{"formula": "Cd₂SnS₃", "sg": "Immm, no. 71", "xc": "AM05", "volume [Å³/atom]": 21.3}